r2SCAN run on Ba8PdSn2 in C2/m finished: unit cell volume = 975.0 Å³, number of atoms in the cell = 22
PET-OMat-S (machine-learned potential) run on InAu2BiSb2 in R3m finished: unit cell volume (hexagonal axes) = 490.5 Å³, number of atoms in the cell = 18
r2SCAN run on ZnPt₈Ba₃ in R3m, no. 160 finished: unit cell volume (hexagonal axes, Z = 3) = 730.4 Å³, volume per atom = 20.29 Å³
r2SCAN run on NiK₂O₂ in R3̄m, no. 166 finished: unit cell volume (hexagonal axes) = 360.9 Å³, number of atoms in the cell = 15
r2SCAN+D3(BJ) run on GaBP₂ in P4̄m2, no. 115 finished: unit cell volume (4 atoms) = 62.60 Å³, volume per atom = 15.65 Å³
CHGNet 0.3.0 (machine-learned potential) run on α-SnWO₄ finished: unit cell volume (24 atoms) = 347.0 Å³
r2SCAN run on Np₃Na₃GeS₈ in R3̄m, no. 166 finished: unit cell volume (hexagonal axes, 45 atoms) = 1099 Å³
HSE06+D3 run on sphalerite-type cadmium(II) telluride finished: unit cell volume (Z = 4) = 267.6 Å³
PBEsol run on TiSiN₂O in Cm, no. 8 finished: unit cell volume (Z = 4) = 260.2 Å³
PBEsol run on AuURbTe₃ in Cmcm, no. 63 finished: unit cell volume (Z = 4) = 777.0 Å³
r2SCAN run on BeB₂C₂ in P6₃/mmc, no. 194 finished: unit cell volume = 156.0 Å³, number of atoms in the cell = 20, volume per atom = 7.800 Å³
SevenNet-0 (machine-learned potential) run on FeCoPdNi in Pmmm finished: unit cell volume = 49.10 Å³, number of formula units Z = 1
MACE-MPA-0+D3(BJ) (machine-learned potential) run on Ga₂TeSe in P3m1, no. 156 finished: unit cell volume = 214.8 Å³, number of formula units Z = 2
rVV10 run on Pb₃In₄GeTe₄ in Pm, no. 6 finished: unit cell volume (12 atoms) = 454.8 Å³
PBEsol run on Nb₂Ti₂CN₃ in P4mm, no. 99 finished: unit cell volume = 80.72 Å³, number of atoms in the cell = 8, volume per atom = 10.09 Å³
rev-vdW-DF2 run on DyO₄N in Aem2, no. 39 finished: unit cell volume (24 atoms) = 297.8 Å³
r2SCAN+rVV10 run on Ga2S3 in P63cm finished: unit cell volume (30 atoms) = 832.5 Å³
PET-OMAD-S+D3(BJ) (machine-learned potential) run on C₁₃H₁₀N₄Te₅ in C2, no. 5 (remark: doubtful: it relaxed to a cell whose proportions differ from the given one's by over 8%) finished: unit cell volume = 871.0 Å³, number of formula units Z = 2
r2SCAN run on HfZn3Ga3 in R-3m finished: unit cell volume (hexagonal axes) = 371.7 Å³, number of atoms in the cell = 21
r2SCAN run on In₂Ni in I4/mcm, no. 140 finished: unit cell volume (Z = 4) = 222.1 Å³
r2SCAN run on GaCdAgTe₃ in C222₁, no. 20 finished: unit cell volume = 771.6 Å³, number of formula units Z = 4
r2SCAN+SOC run on LaAuGa2 in R-3m finished: unit cell volume (hexagonal axes) = 265.3 Å³, number of formula units Z = 3
GFN1-xTB (tight binding) run on karrooite (magnesium dititanate) in Cmcm, no. 63 finished: unit cell volume (32 atoms) = 318.4 Å³, volume per atom = 9.948 Å³
r2SCAN run on Nb3Ir3Ga2As in I-4m2 finished: unit cell volume = 323.8 Å³, number of formula units Z = 2, volume per atom = 17.99 Å³
PBE run on BaSrSn in Imm2 finished: unit cell volume = 513.2 Å³, number of atoms in the cell = 12
rev-vdW-DF2 run on WSTe in Aem2, no. 39 finished: unit cell volume (Z = 4) = 259.0 Å³
rev-vdW-DF2 run on C₃H₁₂InN in R3m, no. 160 finished: unit cell volume (hexagonal axes, 51 atoms) = 538.9 Å³, volume per atom = 10.57 Å³
MACE-MPA-0+D3(BJ) (machine-learned potential) run on KLaAu4O8 in I-4 finished: unit cell volume = 400.6 Å³, number of formula units Z = 2, volume per atom = 14.31 Å³
r2SCAN run on GaCu₄Mn in Cmmm, no. 65 finished: unit cell volume (12 atoms) = 148.9 Å³
r2SCAN run on Ga₃ZnY₂ in Fmmm, no. 69 finished: unit cell volume (48 atoms) = 969.6 Å³
r2SCAN run on GaZn₂MgBa in Imm2, no. 44 finished: unit cell volume (10 atoms) = 237.1 Å³
r2SCAN run on MoIn₂Ba₃O₉ in Immm, no. 71 finished: unit cell volume (Z = 4) = 866.4 Å³